| Crystal | Symmetry | System | Method | Remark | Result | observed |
|---|---|---|---|---|---|---|
| orthorhombic Th$_{5}$AsS$_{4}$ | Immm, #71 | - | r²SCAN | - | interband ε$_{2}$ at 0.5 eV 28; interband ε$_{2}$ at 0.75 eV 36; interband ε$_{2}$ at 1 eV 45; interband ε$_{2}$ at 1.25 eV 19; interband ε$_{2}$ at 1.5 eV 9.8; interband ε$_{2}$ at 2 eV 4.6 | - |
| B4 magnesium selenide | - | Bi substitutional on Se (Bi$_{Se}$), 1 in every 36 substituted | r²SCAN | - | calculated largest spacing between adjacent energy levels near the Fermi level 1.853 eV; calculated HOMO-LUMO gap 0.000 eV | undoped MgSe (zinc blende, F-43m): band gap = 4.05 eV (300 K) |
| tetragonal ScMnCu$_{4}$In$_{2}$ | P4/mmm, #123 | - | r²SCAN | - | unscreened Drude plasma energy 4.84 eV; lowest principal unscreened plasma frequency 4.49 eV; energy of the lowest-lying plasmon 13.02 eV; quasi-static Q$_{LSPR}$ (−ε$_{1}$/ε$_{2}$) at 633 nm 0.37; solar absorptance α$_{s}$ (opaque) 43 %; daylight transmission at 10 nm thickness 35 % | - |
| Na5Tm4Si4O16F | I-4 | - | r2SCAN+rVV10 | - | formation enthalpy -3.28 eV per atom | - |
| 3C-Ag(110) on a cubic magnesium aluminate (110) substrate | - | - | r2SCAN+rVV10 | this method failed a lab check: work of separation | work of separation 0.864 J/m^2 | - |
| trigonal LaMgInGe$_{2}$ | P3m1, #156 | - | r²SCAN | - | volume per atom 25.2 Å³/atom | - |
| tetragonal BaPbO3 | I4/mcm | - | HSE06 | - | calculated direct gap E$_{g}$^dir 0.34 eV; calculated band gap including spin-orbit coupling 0.32 eV; calculated direct gap E$_{g}$,dir with spin-orbit coupling included 0.32 eV | - |
| tetragonal CO$_{2}$ (carbon dioxide) | P4$_{2}$/mnm, #136 | - | r²SCAN | - | mass density 1.65 g cm⁻³; decomposition energy ΔE$_{d}$ (compound minus competing phases) 8 meV/atom; crystal binding energy relative to isolated atoms 5.79 eV per atom | CO2 (solid, Pa-3): density = 1.54 g/cm³ (194.7 K, initial density of shock-experiment sample) |